{"formula": "HfZrTa2N2", "sg": "Imma", "xc": "optB86b-vdW", "remark": "doubtful: it includes the strain energy of another functional's geometry", "energy of mixing from ZrTaN and HfTaN in the P4/nmm structure [meV/atom]": 1.281}